Simulation summary

TiNb3C4 (Pm-3m) by PBE (remark: doubtful: it includes the strain energy of another functional's geometry) → heat of formation -0.72 eV per atom
Er3Au3Sb4 (I-43d, no. 220) by r²SCAN (remark: 4f levels left out) → calculated E_gap 0.79 eV
Ba2GaAlH9F (R3, no. 146) by r²SCAN → total magnetic moment per atom 0.00 μB/atom
HfZrTe2Se2, nanosheet, -0.8% equibiaxial in-plane strain by PBE → average nearest-neighbor distance 2.745 Å, distance between the outermost atomic planes 3.419 Å, min. Te–1NN distance 2.907 Å, distance from Te to its farthest first-shell neighbor 2.926 Å